Formula	Symmetry	Theory	Result
Ca2CrNb2O8	P-1	r²SCAN+U	electron mass (at 5° from a) 3.2 m_e; electron mass (at 16° from [01−1]) 13 m_e; electron mass (at 9° from [011]) 26 m_e
Li2AgCuS2	Ibam	r²SCAN	electron mass (along a) 0.43 m_e; electron mass (along b) 0.52 m_e; electron mass (along c) 0.57 m_e
Li2Tl2USe4	C2/m	r²SCAN+rVV10	electron mass (along b) 2.5 m_e; electron mass (at 6° from c) 3.2 m_e; electron mass (at 6° from the normal to the bc plane) 5.9 m_e
FrSb2S4	P-1	r²SCAN+rVV10	electron mass (at 13° from a) 0.26 m_e; electron mass (at 12° from [011]) 1.4 m_e; electron mass (at 16° from [1−11]) 2.5 m_e
FeTe3O7Cl	P21/c	r²SCAN+U+rVV10	electron mass (along c) 18 m_e
CsSbO3	R-3	r²SCAN+rVV10	electron mass (in the ab plane) 0.38 m_e; electron mass (along c) 0.71 m_e
Rb3Cd2F7	I4/mmm	r²SCAN	electron mass (in the ab plane) 0.48 m_e; electron mass (along c) 0.57 m_e
MnGa2Br6Cl2	C2/m	r²SCAN+U+rVV10	electron mass (normal to the bc plane) 0.38 m_e; electron mass (along b) 0.59 m_e; electron mass (along c) 0.76 m_e